compound  symmetry  method  Tc (μ* = 0.10) [K]  Tc (μ* = 0.16) [K]
YCu2  Imma, #74  r2SCAN  1.3  0.37
shandite Rh3Tl2S2  -  PBEsol + SOC  5.6  3.2
D022 TaPd3  I4/mmm  PBEsol + SOC  0.00  0.00
Ca2NiPt2  Immm, #71  PBEsol + SOC  0.00  0.00
Pt5TlSi  P4/mmm, #123  r2SCAN  0.15  0.00
CsCl-type MgRh  Pm-3m  r2SCAN  0.00  0.00